compound; space group; system; functional; remark; result
PdCu3(100)/monoclinic BiVO4(010) stack; -; -; r2SCAN+rVV10; this method failed a lab check: work of separation; ideal work of separation (W_sep) 1.22 J m⁻²
Na2ScRuO6; P4/mmm; P4/mmm order with 33% unlike pairs; PBEsol; -; "average DOS within approximately ±0.4 eV of the Fermi level 0.607 states/eV per atom; spin polarization around the Fermi energy 9.39 %; largest atomic spin magnetic moment 0.112 μ_B"
InAlP2; No. 115; -; r2SCAN+SOC; -; S (undoped, 900 K) -201 μV/K
In3Al3P5Bi; P3m1; -; PET-MAD-S 1.6 (machine-learned potential); -; softest optical mode frequency at q = 0 (negative if unstable) 24.57 cm⁻¹
(221)-oriented LiMn2Al surface; No. 216; -; r2SCAN; -; surface energy σ 1.55 J m⁻²
SrInGe; P63/mmc; -; r2SCAN; -; "L* value 75; CIE a* 0.00; CIE b* 2; colour coordinate C* (CIELAB) 2"
BaScHS2; No. 123; -; r2SCAN; -; "shortest Sc–H bond length 2.07 Å; shortest Sc–S bond length 2.54 Å; shortest Ba–S bond length 3.27 Å"
CsGaSe2; No. 15; -; WC; -; computed energy band gap 2.41 eV